Calculated properties

CsAuPSeS<sub>2</sub> (No. 12) by r2SCAN+rVV10 => E(VB) − E(VB−1) 0.09 eV
BiPoBr (No. 156) by r2SCAN+rVV10 => E(VB) − E(VB−1) 0.45 eV
K<sub>2</sub>Sb<sub>4</sub>S<sub>7</sub> (No. 15) by r2SCAN+rVV10 => E(VB) − E(VB−1) 0.00 eV
Rb<sub>2</sub>NaLuCl<sub>6</sub> (No. 225) by r2SCAN+rVV10 => E(VB) − E(VB−1) 0.00 eV
Ba<sub>2</sub>GaO<sub>3</sub>F (No. 129) by DFT (r2SCAN) => E(VB) − E(VB−1) 0.00 eV
MgCdTe2 (Cm) by r2SCAN+rVV10 => E(VB) − E(VB−1) 0.00 eV
spinel CdSc<sub>2</sub>S<sub>4</sub> by DFT (r2SCAN) => E(VB) − E(VB−1) 0.00 eV
LiAg<sub>2</sub>CuBr<sub>4</sub> (No. 31) by r2SCAN+rVV10 => E(VB) − E(VB−1) 0.00 eV
Ce<sub>2</sub>YTiN<sub>5</sub> (No. 36) by DFT (r2SCAN) => E(VB) − E(VB−1) 0.00 eV
K<sub>2</sub>TiW<sub>3</sub>O<sub>12</sub> (No. 166) by DFT (r2SCAN) => E(VB) − E(VB−1) 0.00 eV
PbAu<sub>2</sub>F<sub>8</sub> (No. 97) by DFT (r2SCAN) => E(VB) − E(VB−1) 0.17 eV
ordered Hg<sub>0.5</sub>Cd<sub>0.5</sub>Te (No. 62) by r2SCAN+rVV10 => E(VB) − E(VB−1) 0.11 eV
Na<sub>3</sub>GaAs<sub>2</sub> (No. 72) by r2SCAN+rVV10 => E(VB) − E(VB−1) 0.00 eV
K3ErY2O6 (C2/m) by DFT (r2SCAN) => E(VB) − E(VB−1) 0.00 eV
Ba<sub>2</sub>CeBr<sub>8</sub> (No. 12) by r2SCAN+rVV10 => E(VB) − E(VB−1) 0.04 eV
BaGa<sub>2</sub>As<sub>2</sub> (No. 10) by r2SCAN+rVV10 => E(VB) − E(VB−1) 0.54 eV
ScH<sub>2</sub>Cl<sub>3</sub> (No. 194) by r2SCAN+rVV10 => E(VB) − E(VB−1) 0.25 eV
Tl2PrScTe4 (P2/m) by r2SCAN+rVV10 => E(VB) − E(VB−1) 0.93 eV
CsErCdTe<sub>3</sub> (No. 63) by r2SCAN+rVV10 => E(VB) − E(VB−1) 0.06 eV
ZnGaAlTe2Se2 (C2) by r2SCAN+rVV10 => E(VB) − E(VB−1) 0.25 eV
SrYBS<sub>4</sub> (No. 11) by DFT (r2SCAN) => E(VB) − E(VB−1) 0.47 eV
Bi6TeO12 (R-3) by DFT (r2SCAN) => E(VB) − E(VB−1) 0.00 eV
CaHg<sub>4</sub>F<sub>10</sub> (No. 87) by DFT (r2SCAN) => E(VB) − E(VB−1) 0.00 eV
B2TeO6 (P21/c) by DFT (r2SCAN) => E(VB) − E(VB−1) 0.00 eV